According to PBEsol, Co₅CuTi₆ in Cmmm, orthorhombic ((100) in-plane biaxial strain of -1%) has a magnetic moment of 0.23 μB/atom.
According to r²SCAN+rVV10, RaUS₃ in Pnma, orthorhombic has a magnetic moment of 0.40 μB/atom.
According to r²SCAN, Cs₂₀Ag₂Cu₈GeNb₈MoTe₄₀ in C2, monoclinic has a magnetic moment of 0.00 μB/atom.
At the r²SCAN+rVV10 level, VS₃ in P2₁/m, monoclinic shows a magnetic moment of 0.00 μB/atom.
According to r²SCAN+rVV10, Rb₃La₃PaSe₈ in R3̄m, rhombohedral has a magnetic moment of 0.00 μB/atom.
According to r²SCAN, Ag₃MnCr₂Se₆ in C2/m, monoclinic has a magnetic moment of 0.83 μB/atom.
According to r²SCAN, Fe₂Co₃NiAlSi in R3m, rhombohedral has a magnetic moment of 1.40 μB/atom.
At the r²SCAN level, NaEu₂AlP₃ in C2/m, monoclinic shows a magnetic moment of 1.99 μB/atom.
At the r²SCAN level, ScInIrO₆ in P3̄1c, trigonal shows a magnetic moment of 0.00 μB/atom.
At the HSE06 level, a (110)-oriented surface of Fe₄Ir in I4/m, tetragonal (slab thickness = 13.7 Å) shows a magnetic moment of 2.58 μB/atom.
According to PBEsol, V3WNi3Si5 in R3m has a magnetic moment of 0.09 μB/atom.
According to r²SCAN+rVV10, Na₃Sc₂TiTe₆ in C2/m, monoclinic has a magnetic moment of 0.00 μB/atom.
At the r²SCAN+U level, CdCoP₂O₇ in C2, monoclinic shows a magnetic moment of 0.00 μB/atom.
According to rev-vdW-DF2+SOC, MnI3 in P63/mcm (spins up-down-up-down) has a magnetic moment of 0.00 μB/atom.
At the r²SCANh level, LiMnPO₄ in Pnma, orthorhombic (remark: in its own antiferromagnetic order) shows a magnetic moment of 0.00 μB/atom.
According to r²SCAN, Co₂CrGe in P4/mmm, tetragonal has a magnetic moment of 1.00 μB/atom.